Calculations on ScNi3Be2 (space group P6/mmm) with r2SCAN yield a density of 5.83 g/cc, a cohesive energy of the solid of 4.72 eV/atom and an electronic DOS g(E_F) of 0.42 per eV per atom.
With r2SCAN, we obtain for titanium trialuminide (space group Cmmm) (at the lattice parameters of CuAl3) a density of states N(E) averaged over approximately E_F ± 0.2 eV of 0.465 states/eV per atom, a ⟨v_F⟩ of 5.145 10⁵ m/s, a free-carrier plasma energy averaged over all directions of 5.686 eV and a directionally averaged resistivity–mean free path product of 10.74 10⁻¹⁶ Ω m².
In experiments on Pd (Fm-3m) at ambient pressure, the band gap is 0 eV (a metal, no gap). With r2SCAN, we obtain for palladium (space group Fm-3m) (under an applied pressure of 15 GPa) a computed bandgap energy of 0.00 eV.
Calculations on Be5B2 (space group I41/amd) with PBE yield a V/N of 7.3 Å³ per atom.